{"compound": "L12 Pt3Ti", "space_group": "#221", "method": "r²SCAN", "unit cell volume (Z = 1) [Å³]": 60.28}
{"compound": "In4Se3S", "space_group": "R3m", "method": "LDA", "cell volume (hexagonal axes) [Å³]": 656.7, "number of formula units Z": 3}
{"compound": "SnZn", "space_group": "#221", "method": "vdW-DF3-opt2", "cell volume V [Å³]": 43.38, "number of formula units Z": 1}
{"compound": "Fe3Zr2Si", "space_group": "#194", "method": "PBE", "volume of the unit cell (12 atoms) [Å³]": 172.9}